Calculated properties

Crystal & Space group & Theory & Result \\
\hline
MgMo$_2$Ir$_3$ & P4/mmm, tetragonal & r2SCAN meta-GGA & bare conduction-electron plasma energy E$_p$ 6.40 eV; smallest principal Drude plasma energy ħω_p 5.56 eV; lowest plasmon frequency 13.41 eV; fraction of incident sunlight absorbed by an opaque specimen 34 %; fraction of daylight transmitted by a 10-nm-thick film 12 %; width of the hyperbolic region 0.00 eV \\
PtPS & P2$_1$3, cubic & r2SCAN meta-GGA & bare conduction-electron plasma energy E$_p$ 2.66 eV; lowest plasmon frequency 21.21 eV; fraction of incident sunlight absorbed by an opaque specimen 52 %; fraction of daylight transmitted by a 10-nm-thick film 57 %; mean imaginary dielectric constant ε₂ due to interband transitions at wavelengths of 800 to 2500 nm 28 \\
1T-PdS$_2$ & - & r²SCAN+rVV10 & bare conduction-electron plasma energy E$_p$ 2.35 eV; fraction of incident sunlight absorbed by an opaque specimen 41 %; fraction of daylight transmitted by a 10-nm-thick film 16 %; width of the hyperbolic region 0.00 eV; mean imaginary dielectric constant ε₂ due to interband transitions at wavelengths of 800 to 2500 nm 33 \\
Pt$_5$Se$_4$ & P2$_1$/c, monoclinic & r2SCAN meta-GGA & bare conduction-electron plasma energy E$_p$ 3.37 eV; smallest principal Drude plasma energy ħω_p 2.81 eV; plasmonic quality factor −ε$_1$/ε$_2$ at 633 nm 0.14; fraction of incident sunlight absorbed by an opaque specimen 42 %; fraction of daylight transmitted by a 10-nm-thick film 26 %; mean imaginary dielectric constant ε₂ due to interband transitions at wavelengths of 800 to 2500 nm 37 \\
Mn3Co5 & Cmmm & r2SCAN meta-GGA & bare conduction-electron plasma energy E$_p$ 4.14 eV; smallest principal Drude plasma energy ħω_p 4.06 eV; lowest plasmon frequency 9.10 eV; plasmonic quality factor −ε$_1$/ε$_2$ at 633 nm 0.33; fraction of incident sunlight absorbed by an opaque specimen 40 %; fraction of daylight transmitted by a 10-nm-thick film 26 % \\
YScAuIn & F$\bar{4}$3m, cubic & r2SCAN meta-GGA & bare conduction-electron plasma energy E$_p$ 3.90 eV; lowest plasmon frequency 12.07 eV; fraction of incident sunlight absorbed by an opaque specimen 49 %; fraction of daylight transmitted by a 10-nm-thick film 33 %; mean imaginary dielectric constant ε₂ due to interband transitions at wavelengths of 800 to 2500 nm 19 \\
Nb4AuC2Se & P-6m2 & r2SCAN meta-GGA & bare conduction-electron plasma energy E$_p$ 3.41 eV; smallest principal Drude plasma energy ħω_p 2.40 eV; lowest plasmon frequency 20.00 eV; plasmonic quality factor −ε$_1$/ε$_2$ at 633 nm 0.03; fraction of incident sunlight absorbed by an opaque specimen 40 %; fraction of daylight transmitted by a 10-nm-thick film 24 % \\
La6RhAg5 & Cmmm & r2SCAN meta-GGA & bare conduction-electron plasma energy E$_p$ 3.68 eV; smallest principal Drude plasma energy ħω_p 3.35 eV; lowest plasmon frequency 10.70 eV; fraction of incident sunlight absorbed by an opaque specimen 42 %; fraction of daylight transmitted by a 10-nm-thick film 28 %; width of the hyperbolic region 0.00 eV \\
Zr$_2$Pd$_3$ & I4/mmm, tetragonal & r2SCAN meta-GGA & bare conduction-electron plasma energy E$_p$ 4.13 eV; smallest principal Drude plasma energy ħω_p 3.48 eV; lowest plasmon frequency 11.29 eV; fraction of incident sunlight absorbed by an opaque specimen 49 %; fraction of daylight transmitted by a 10-nm-thick film 41 %; width of the hyperbolic region 0.00 eV \\
BaPdPtSn & R3m & r2SCAN meta-GGA & bare conduction-electron plasma energy E$_p$ 5.46 eV; smallest principal Drude plasma energy ħω_p 1.72 eV; lowest plasmon frequency 9.93 eV; plasmonic quality factor −ε$_1$/ε$_2$ at 633 nm 0.23; fraction of incident sunlight absorbed by an opaque specimen 42 %; fraction of daylight transmitted by a 10-nm-thick film 47 % \\
La$_6$Sn$_2$CO & Fm$\bar{3}$m, cubic & r2SCAN meta-GGA & bare conduction-electron plasma energy E$_p$ 3.40 eV; lowest plasmon frequency 8.93 eV; fraction of incident sunlight absorbed by an opaque specimen 51 %; fraction of daylight transmitted by a 10-nm-thick film 29 %; mean imaginary dielectric constant ε₂ due to interband transitions at wavelengths of 800 to 2500 nm 18 \\
CuAu$_5$Bi & P4/mmm, tetragonal & r2SCAN meta-GGA & bare conduction-electron plasma energy E$_p$ 6.59 eV; smallest principal Drude plasma energy ħω_p 6.23 eV; plasmonic quality factor −ε$_1$/ε$_2$ at 633 nm 0.91; fraction of incident sunlight absorbed by an opaque specimen 25 %; fraction of daylight transmitted by a 10-nm-thick film 28 %; width of the hyperbolic region 0.00 eV \\
Ag$_2$InAl$_2$ & P4/mbm, tetragonal & r2SCAN meta-GGA & bare conduction-electron plasma energy E$_p$ 6.60 eV; lowest plasmon frequency 12.42 eV; plasmonic quality factor −ε$_1$/ε$_2$ at 633 nm 0.87; fraction of incident sunlight absorbed by an opaque specimen 22 %; fraction of daylight transmitted by a 10-nm-thick film 13 %; width of the hyperbolic region 0.00 eV \\
Pd7Sb3 & C2/m & r2SCAN meta-GGA & bare conduction-electron plasma energy E$_p$ 4.35 eV; smallest principal Drude plasma energy ħω_p 3.69 eV; plasmonic quality factor −ε$_1$/ε$_2$ at 633 nm 0.32; fraction of incident sunlight absorbed by an opaque specimen 38 %; fraction of daylight transmitted by a 10-nm-thick film 32 %; width of the hyperbolic region 0.00 eV \\
Ni2Pd & Fd-3m & r2SCAN meta-GGA & bare conduction-electron plasma energy E$_p$ 4.85 eV; lowest plasmon frequency 8.23 eV; plasmonic quality factor −ε$_1$/ε$_2$ at 633 nm 0.25; fraction of incident sunlight absorbed by an opaque specimen 31 %; fraction of daylight transmitted by a 10-nm-thick film 18 %; mean imaginary dielectric constant ε₂ due to interband transitions at wavelengths of 800 to 2500 nm 46 \\
CaCuSi$_3$ & I4mm, tetragonal & r2SCAN meta-GGA & bare conduction-electron plasma energy E$_p$ 5.76 eV; smallest principal Drude plasma energy ħω_p 2.65 eV; lowest plasmon frequency 15.90 eV; fraction of incident sunlight absorbed by an opaque specimen 41 %; fraction of daylight transmitted by a 10-nm-thick film 17 %; width of the hyperbolic region 0.27 eV \\
BaRh$_2$Al$_3$ & Cmcm, orthorhombic & r2SCAN meta-GGA & bare conduction-electron plasma energy E$_p$ 3.20 eV; smallest principal Drude plasma energy ħω_p 2.99 eV; lowest plasmon frequency 12.11 eV; plasmonic quality factor −ε$_1$/ε$_2$ at 633 nm 0.38; fraction of incident sunlight absorbed by an opaque specimen 43 %; fraction of daylight transmitted by a 10-nm-thick film 35 % \\
Sr$_2$RhInN & P4/mmm, tetragonal & r2SCAN meta-GGA & bare conduction-electron plasma energy E$_p$ 5.00 eV; smallest principal Drude plasma energy ħω_p 4.33 eV; lowest plasmon frequency 11.24 eV; plasmonic quality factor −ε$_1$/ε$_2$ at 633 nm 1.1; fraction of incident sunlight absorbed by an opaque specimen 37 %; fraction of daylight transmitted by a 10-nm-thick film 46 % \\
Y$_4$C$_2$BiSb & P$\bar{6}$m2, hexagonal & r2SCAN meta-GGA & bare conduction-electron plasma energy E$_p$ 4.21 eV; smallest principal Drude plasma energy ħω_p 0.66 eV; lowest plasmon frequency 15.48 eV; fraction of incident sunlight absorbed by an opaque specimen 47 %; width of the hyperbolic region 0.17 eV \\
LaAcSn$_6$ & P4/mmm, tetragonal & r2SCAN meta-GGA & bare conduction-electron plasma energy E$_p$ 6.81 eV; lowest plasmon frequency 13.61 eV; plasmonic quality factor −ε$_1$/ε$_2$ at 633 nm 0.86; fraction of incident sunlight absorbed by an opaque specimen 24 %; fraction of daylight transmitted by a 10-nm-thick film 21 %; width of the hyperbolic region 0.00 eV \\
Sc2ZrCo & Pnma & r2SCAN meta-GGA & bare conduction-electron plasma energy E$_p$ 2.04 eV; smallest principal Drude plasma energy ħω_p 1.76 eV; lowest plasmon frequency 14.59 eV; fraction of incident sunlight absorbed by an opaque specimen 44 %; fraction of daylight transmitted by a 10-nm-thick film 22 %; width of the hyperbolic region 0.00 eV \\
Ta$_2$ReBe$_2$ & P4/mbm, tetragonal & r2SCAN meta-GGA & bare conduction-electron plasma energy E$_p$ 3.86 eV; smallest principal Drude plasma energy ħω_p 3.07 eV; lowest plasmon frequency 22.45 eV; fraction of incident sunlight absorbed by an opaque specimen 45 %; fraction of daylight transmitted by a 10-nm-thick film 19 %; width of the hyperbolic region 0.00 eV \\
Sn$_3$Bi & Immm, orthorhombic & r²SCAN+rVV10 & bare conduction-electron plasma energy E$_p$ 8.90 eV; smallest principal Drude plasma energy ħω_p 8.71 eV; lowest plasmon frequency 13.67 eV; plasmonic quality factor −ε$_1$/ε$_2$ at 633 nm 1.7; fraction of incident sunlight absorbed by an opaque specimen 13 %; fraction of daylight transmitted by a 10-nm-thick film 14 % \\
La$_2$Ni$_4$RhSb$_3$ & P$\bar{4}$m2, tetragonal & r2SCAN meta-GGA & bare conduction-electron plasma energy E$_p$ 3.10 eV; smallest principal Drude plasma energy ħω_p 2.05 eV; lowest plasmon frequency 14.10 eV; fraction of incident sunlight absorbed by an opaque specimen 47 %; fraction of daylight transmitted by a 10-nm-thick film 31 %; width of the hyperbolic region 0.00 eV \\
YMg$_2$Sn$_2$ & P4/mmm, tetragonal & r2SCAN meta-GGA & bare conduction-electron plasma energy E$_p$ 4.82 eV; smallest principal Drude plasma energy ħω_p 4.00 eV; lowest plasmon frequency 12.87 eV; plasmonic quality factor −ε$_1$/ε$_2$ at 633 nm 0.12; fraction of incident sunlight absorbed by an opaque specimen 40 %; fraction of daylight transmitted by a 10-nm-thick film 22 % \\
Sc$_2$NiGe$_3$ & Cm, monoclinic & r2SCAN meta-GGA & bare conduction-electron plasma energy E$_p$ 3.26 eV; smallest principal Drude plasma energy ħω_p 3.01 eV; lowest plasmon frequency 17.11 eV; fraction of incident sunlight absorbed by an opaque specimen 42 %; fraction of daylight transmitted by a 10-nm-thick film 21 %; width of the hyperbolic region 0.00 eV \\
Ba2Pd3Ag & R-3m & r2SCAN meta-GGA & bare conduction-electron plasma energy E$_p$ 3.43 eV; smallest principal Drude plasma energy ħω_p 3.29 eV; lowest plasmon frequency 7.85 eV; fraction of incident sunlight absorbed by an opaque specimen 50 %; fraction of daylight transmitted by a 10-nm-thick film 31 %; width of the hyperbolic region 0.00 eV \\
LaRhGa4 & Cmcm & r2SCAN meta-GGA & bare conduction-electron plasma energy E$_p$ 4.45 eV; smallest principal Drude plasma energy ħω_p 3.10 eV; lowest plasmon frequency 13.81 eV; plasmonic quality factor −ε$_1$/ε$_2$ at 633 nm 0.35; fraction of incident sunlight absorbed by an opaque specimen 35 %; fraction of daylight transmitted by a 10-nm-thick film 21 % \\
Y$_2$Al$_3$ & Cmce, orthorhombic & r2SCAN meta-GGA & bare conduction-electron plasma energy E$_p$ 3.70 eV; smallest principal Drude plasma energy ħω_p 2.37 eV; lowest plasmon frequency 13.57 eV; plasmonic quality factor −ε$_1$/ε$_2$ at 633 nm 0.13; fraction of incident sunlight absorbed by an opaque specimen 43 %; fraction of daylight transmitted by a 10-nm-thick film 28 % \\
NdMg$_{12}$ & I4/mmm, tetragonal & r2SCAN meta-GGA & bare conduction-electron plasma energy E$_p$ 4.29 eV; smallest principal Drude plasma energy ħω_p 3.59 eV; lowest plasmon frequency 11.02 eV; plasmonic quality factor −ε$_1$/ε$_2$ at 633 nm 1.1; fraction of incident sunlight absorbed by an opaque specimen 24 %; fraction of daylight transmitted by a 10-nm-thick film 17 % \\
MgRh$_2$Ga$_3$ & Cmmm, orthorhombic & r2SCAN meta-GGA & bare conduction-electron plasma energy E$_p$ 5.92 eV; smallest principal Drude plasma energy ħω_p 5.32 eV; lowest plasmon frequency 14.36 eV; plasmonic quality factor −ε$_1$/ε$_2$ at 633 nm 0.69; fraction of incident sunlight absorbed by an opaque specimen 40 %; fraction of daylight transmitted by a 10-nm-thick film 57 % \\
HfBi & Pmmn, orthorhombic & r²SCAN+rVV10 & bare conduction-electron plasma energy E$_p$ 4.65 eV; smallest principal Drude plasma energy ħω_p 2.15 eV; lowest plasmon frequency 16.69 eV; fraction of incident sunlight absorbed by an opaque specimen 50 %; fraction of daylight transmitted by a 10-nm-thick film 27 %; width of the hyperbolic region 0.77 eV \\